{"formula": "Au1 Mg2 Zn1", "sg": "Cmcm, no. 63", "xc": "DFT (r2SCAN)", "shear modulus [GPa]": 35.1, "Young's modulus [GPa]": 90.8, "Poisson ratio": 0.29, "density [g/cm³]": 7.21, "hydrostatic bulk modulus [GPa]": 73.6, "universal anisotropy index": 1.1}